With r²SCAN + SOC, we obtain for MgFe3Rh4 [R-3m] a magnetic anisotropy constant of 0.40 MJ/m³, a magnetic anisotropy energy of 0.090 meV per magnetic atom, a magnetic anisotropy field of 0.68 T, a magnetic hardness parameter of 0.48, a bound on the energy product of 424 kJ/m³ and a spin magnetisation of 1.46 T.
Calculations on MnAu$_4$Bi [P4/mmm] with r²SCAN + SOC yield a magnetic anisotropy constant of -3.74 MJ/m³, a magnetic anisotropy energy of -2.7 meV per magnetic atom and a spin magnetisation of 0.45 T.
Calculations on MoCrPt$_6$ [P4/mmm] with r²SCAN + SOC yield a magnetic anisotropy constant of -2.37 MJ/m³, a magnetic anisotropy energy of -1.8 meV per magnetic atom and a spin magnetisation of 0.45 T.
With r²SCAN + SOC, we obtain for LiTlMnI$_4$ [I$\bar{4}$] a magnetic anisotropy constant of 0.47 MJ/m³ and a magnetic anisotropy energy of 0.78 meV per magnetic atom.
Calculations on FeNi [Cm] with r²SCAN + SOC yield a magnetic anisotropy constant of 0.50 MJ/m³, a magnetic anisotropy energy of 0.035 meV per magnetic atom, a magnetic anisotropy field of 0.68 T, a magnetic hardness parameter of 0.43, a bound on the energy product of 636 kJ/m³ and a spin magnetisation of 1.86 T. In the lab, FeNi (Fm-3m) shows a saturation magnetisation of 1.6 T (300 K, saturation flux density, quasi-static). In the lab, FeNi (L1_0, P4/mmm) shows a magnetic anisotropy constant of 1.3 MJ/m³ (uniaxial Ku, partially ordered, order parameter 0.4).
Calculations on Rb$_2$TcI$_4$Cl$_2$ [C2/m] with r²SCAN + SOC yield a magnetic anisotropy constant of 1.52 MJ/m³ and a magnetic anisotropy energy of 3.0 meV per magnetic atom.
Calculations on Cu$_2$FeInTe$_4$ [I$\bar{4}$] with r²SCAN + SOC yield a magnetic anisotropy constant of 0.46 MJ/m³ and a magnetic anisotropy energy of 0.64 meV per magnetic atom.
Calculations on Na$_2$FeO$_3$ [P$\bar{1}$] with r²SCAN + SOC yield a magnetic anisotropy constant of 2.15 MJ/m³ and a magnetic anisotropy energy of 0.87 meV per magnetic atom.
Calculations on Co2Ta9S6 [P-62m] with r²SCAN + SOC yield a magnetic anisotropy constant of 0.28 MJ/m³ and a magnetic anisotropy energy of 0.26 meV per magnetic atom.
With r²SCAN + SOC, we obtain for VSeS [R-3m] a magnetic anisotropy constant of -1.28 MJ/m³, a magnetic anisotropy energy of -0.46 meV per magnetic atom and a spin magnetisation of 0.21 T.
With r²SCAN + SOC, we obtain for MnFeIrAl [F$\bar{4}$3m] a magnetic anisotropy constant of -3.01 MJ/m³ and a magnetic anisotropy energy of -0.49 meV per magnetic atom.
Calculations on K$_4$Fe$_2$O$_5$ [P2$_1$/c] with r²SCAN + SOC yield a magnetic anisotropy constant of 0.039 MJ/m³ and a magnetic anisotropy energy of 0.023 meV per magnetic atom.
With r²SCAN + SOC, we obtain for Fe$_2$Pd$_3$Pt$_4$ [C2/m] a magnetic anisotropy constant of 2.50 MJ/m³, a magnetic anisotropy energy of 1.0 meV per magnetic atom, a magnetic anisotropy field of 7.9 T, a magnetic hardness parameter of 2.23, a bound on the energy product of 126 kJ/m³ and a spin magnetisation of 0.80 T.
With r²SCAN + SOC, we obtain for Mg$_4$MnAu$_5$ [P4/mmm] a magnetic anisotropy constant of -1.91 MJ/m³ and a magnetic anisotropy energy of -2.1 meV per magnetic atom.
With r²SCAN + SOC, we obtain for LaYMn$_4$Si$_4$ [P4/mmm] a magnetic anisotropy constant of 0.46 MJ/m³ and a magnetic anisotropy energy of 0.13 meV per magnetic atom.
Calculations on Mn$_4$Pd$_5$In [Pmmm] with r²SCAN + SOC yield a magnetic anisotropy constant of 0.23 MJ/m³ and a magnetic anisotropy energy of 0.054 meV per magnetic atom.